With PET-OMat-S (machine-learned potential), we obtain for RuPdGeSi (space group P2_1) a unit cell volume (Z = 2) of 113.9 Å³ and a volume per atom of 14.24 Å³.

With AM05, we obtain for the Re-Ir compound ReIr3 (space group P6_3/mmc) a unit cell volume (Z = 2) of 112.0 Å³.

Calculations on Cs2WF4Cl2 (space group P4/mmm) with DFT (PBE) yield a unit cell volume of 218.2 Å³, a number of formula units Z of 1 and a volume per atom of 24.24 Å³.

Calculations on the magnesium mercury oxide MgHgO2 (space group P3m1) with DFT (PBE) yield a unit cell volume of 240.2 Å³ and a number of formula units Z of 4.

With DFT (PBEsol), we obtain for the cadmium chloride CdCl2 (space group Pnnm) a unit cell volume (Z = 2) of 146.4 Å³.

Calculations on Pb6SSeTe4 (space group Cm) with MACE-MPA-0 (machine-learned potential) yield a unit cell volume of 797.9 Å³ and a number of atoms in the cell of 24.

With r²SCAN+rVV10, we obtain for Hf5Co2Te2 (space group Cmcm) a unit cell volume (36 atoms) of 717.1 Å³.

With r2SCAN meta-GGA, we obtain for the tantalum gallium aluminum boride Ta4GaAlB2 (space group P-6m2) a unit cell volume of 119.4 Å³ and a number of formula units Z of 1.